Hf3Ir2Sn3 (P-62m) | r2SCAN | colour CIELAB (L*): 78 | colour CIELAB (a*): -1 | colour CIELAB (b*): 1 | colour CIELAB (C*): 1
HfZrFe2 (P4/mmm) | r2SCAN | reflectance (450 nm): 50 % | reflectance (550 nm): 51 % | reflectance (633 nm): 54 % | reflectance (650 nm): 54 %
La2Ir4SnSb3 (P-4m2) | r2SCAN | states at the Fermi level per eV per atom of its element (La 5d): 0.76 | states at the Fermi level per eV per atom of its element (La 4f): 0.12 | states at the Fermi level per eV per atom of its element (Ir 5d): 0.65 | states at the Fermi level per eV per atom of its element (Sn 5s): 0.062 | states at the Fermi level per eV per atom of its element (Sn 5p): 0.32 | states at the Fermi level per eV per atom of its element (Sb 5s): 0.037
Li3In3CrCl8 (C2/m) | r2SCAN+U shifted to the HSE06 gap | refractive index at long wavelengths: 2.00 | electronic permittivity: 4.01 | refractive index at 589 nm: 2.11 | birefringence at long wavelengths: 0.035 | birefringence at 589 nm: 0.031 | onset of direct absorption at 1 per μm: 2.33 eV
K4Ni(N3)6·2H2O (P-1) | r2SCAN | distance to the next valence band of its spin: 0.00 eV
ordered InP0.4As0.4Sb0.2 (Cm), +1.6% uniaxial strain along [100], other dimensions held | PBEsol | lowest optical phonon at the zone centre (negative if imaginary): 39.59 cm⁻¹
(010) BeCdHgTe3 surface (Cm), 10.9 Å film | PBEsol | surface electron affinity: 3.81 eV
CaSnGe3O9 (C2) | PBEsol | energy of mixing from CaGe4O9 and CaSn4O9 in the C2 structure: -31.96 meV/atom